Formula  Space group  Method  ΔE_f [eV/atom]
TiNa₂TeO₆  R3  hybrid DFT (HSE06)  -2.0
LaNaCs₂As₂  P4̄m2  DFT (r2SCAN)  -0.9